## tetragonal CrZrNbO6 (P42nm, #102)
r2SCAN+U shifted to the HSE06 gap results
refractive index at long wavelengths: 2.22
electronic permittivity: 4.93
refractive index at 589 nm: 2.29
birefringence at long wavelengths: 0.121
birefringence at 589 nm: 0.128
Abbe number: 24